| Formula | Symmetry | Method | Result |
|---|---|---|---|
| Pb5Ge3O11 | P3 | r²SCAN0 | cell volume V 973.0 Å³; number of formula units Z 3; volume per atom 17.07 Å³ |
| K₂LiAs | R3m, #160 | DFT (LDA) | cell volume V (hexagonal axes, 12 atoms) 322.1 Å³ |
| AuGa₂ | Fm3̄m, #225 | DFT (r2SCAN) | cell volume V (12 atoms) 227.9 Å³ |
| TaVN₂ | Cmc2₁, #36 | r²SCAN+SOC | cell volume V 155.4 Å³; number of atoms in the cell 16; volume per atom 9.713 Å³ |
| zinc blende TiC | - | DFT-PBE | cell volume V (8 atoms) 106.4 Å³ |
| BiFe2AsO6 | Cmc21 | r²SCAN+U | cell volume V 538.0 Å³; number of formula units Z 4 |
| V₂MoAu | P4/mmm, #123 | PET-OMAD-S (machine-learned potential) | cell volume V 57.93 Å³; number of formula units Z 1 |
| ZnNiPt₂O₆ | Cmmm, #65 | DFT (r2SCAN) | cell volume V 211.8 Å³; number of atoms in the cell 20 |
| BaCu₂HfTe₄ | I222, #23 | DFT-PBEsol | cell volume V 496.3 Å³; number of atoms in the cell 16; volume per atom 31.02 Å³ |
| TaVPt₂Se₈ | P1̄, #2 | r²SCAN+rVV10 | cell volume V 266.5 Å³; number of formula units Z 1; volume per atom 22.21 Å³ |
| Nb4Ru | R-3m | MS0 | cell volume V (hexagonal axes) 251.8 Å³; number of formula units Z 3 |
| Co₂AlInO₈ | P1̄, #2 | PET-OMat-S (machine-learned potential) | cell volume V 121.4 Å³; number of atoms in the cell 12 |